Calculated properties

orthorhombic Sn7Ir2La3 (space group Cmmm) by DFT-r2SCAN => electrons per atom (filled shells, La 5d) 2.2, band centre from the Fermi level (filled shells, La 5d) -2.41 eV, electrons per atom (filled shells, La 4f) 0.2, band centre from the Fermi level (filled shells, La 4f) -1.36 eV, electrons per atom (filled shells, Ir 5d) 8.2, band centre from the Fermi level (filled shells, Ir 5d) -2.82 eV